Simulation summary

## VSi (vanadium silicide) (space group Fm-3m, No. 225)
DFT (PBEsol) results
unit cell volume: 113.0 Å³
number of formula units Z: 4

## CaFeCoSi2 (space group I-4m2)
r2SCAN meta-GGA results
volume of the unit cell (10 atoms): 151.5 Å³
volume per atom: 15.15 Å³

## Ga₄AlAs₅ (gallium aluminum arsenide) (space group I-4, No. 82)
PET-MAD-S 1.6 (machine-learned potential) results
cell volume V: 456.6 Å³
number of formula units Z: 2

## Sr₅P₄ (strontium phosphide) (space group Cmce, No. 64)
r2SCAN meta-GGA results
conventional cell volume (Z = 4): 1005 Å³